Calculated properties

PdCo (No. 164); PET-OMat-S (machine-learned potential) (remark: not the ground state); cell volume V 53.17 Å³; number of atoms in the cell 4; volume per atom 13.29 Å³
hexagonal GST124; rev-vdW-DF2; cell volume V (hexagonal axes, 21 atoms) 629.8 Å³
Li6LaSb3 (No. 166); r2SCAN+rVV10; cell volume V (hexagonal axes) 621.9 Å³; number of formula units Z 3; volume per atom 20.73 Å³
Au2Se (No. 224); AM05; cell volume V (Z = 2) 175.9 Å³; volume per atom 29.32 Å³
2H delafossite copper aluminum oxide; HSE06; cell volume V (Z = 2) 79.87 Å³; volume per atom 9.984 Å³
rutile TiO2 (P42/mnm); vdW-DF-C09; cell volume V (Z = 2) 62.28 Å³; volume per atom 10.38 Å³
Ba2PdPtTe2 (No. 7); SevenNet-l3i5 (machine-learned potential); cell volume V 362.8 Å³; number of formula units Z 2; volume per atom 30.23 Å³
Fe3Co3AsP2 (No. 6); MACE-MPA-0 (machine-learned potential); cell volume V 101.3 Å³; number of formula units Z 1
CaMgZnSi2 (No. 119); MACE-MPA-0 (machine-learned potential); cell volume V (10 atoms) 196.7 Å³
V12Cr2FeRu (No. 139); WC; cell volume V (Z = 2) 398.1 Å³
Sn3Ge3Si2 (No. 160); r2SCAN; cell volume V (hexagonal axes, 24 atoms) 636.0 Å³
GePbCSn (No. 156); SevenNet-0 (machine-learned potential); cell volume V (Z = 2) 180.0 Å³
CBr4 (carbon tetrabromide) (No. 121); r2SCAN+D3(BJ); cell volume V (Z = 2) 299.1 Å³
Sc4InGaN2 (No. 187); PBEsol; cell volume V (8 atoms) 128.5 Å³
Ti2SiGe (No. 12); PBEsol; cell volume V 119.3 Å³; number of formula units Z 2; volume per atom 14.91 Å³
ilmenite-type manganese metagermanate; SevenNet-0 (machine-learned potential); cell volume V (hexagonal axes) 327.6 Å³; number of formula units Z 6
CaC2N2Se2 (C2/c); r2SCAN+SOC; cell volume V 529.7 Å³; number of atoms in the cell 28
Tl2Al2SeTe3 (No. 156); vdW-DF; cell volume V (8 atoms) 291.3 Å³; volume per atom 36.41 Å³
Hg2ZnSe3 (No. 8); Stillinger-Weber (force field); cell volume V (12 atoms) 314.0 Å³
NaSbSe2 (R-3m); r2SCAN; cell volume V (hexagonal axes, Z = 3) 309.0 Å³
ThNi2Si (R-3m); r2SCAN; cell volume V (hexagonal axes) 198.5 Å³; number of atoms in the cell 12; volume per atom 16.54 Å³
Ni7Cu2 (No. 139); r2SCAN; cell volume V (Z = 2) 192.6 Å³
Pt2AuCu2 (No. 12); PBEsol; cell volume V 140.9 Å³; number of atoms in the cell 10
PaRuSi2 (No. 63); r2SCAN; cell volume V (16 atoms) 276.5 Å³
FeNi5O8 (No. 166); PBE+U; cell volume V (hexagonal axes, Z = 3) 436.8 Å³
Re5CN (No. 164); r2SCAN; cell volume V 167.2 Å³; number of formula units Z 2; volume per atom 11.94 Å³
Al2PSb (No. 160); PBEsol; cell volume V (hexagonal axes) 294.0 Å³; number of formula units Z 3; volume per atom 24.50 Å³
Cd2SeTe (No. 115); MACE-MPA-0 (machine-learned potential); cell volume V 133.4 Å³; number of atoms in the cell 4
MgTaN2 (R-3m); BEEF-vdW; cell volume V (hexagonal axes) 126.9 Å³; number of atoms in the cell 12
AgAu2BiO (No. 74); r2SCAN+rVV10; cell volume V (20 atoms) 422.8 Å³
La3AuAl3Si2 (No. 189); PET-OMat-S (machine-learned potential); cell volume V (9 atoms) 204.2 Å³; volume per atom 22.69 Å³
LaTiSc2O6 (No. 155); PBEsol; cell volume V (hexagonal axes, Z = 3) 369.9 Å³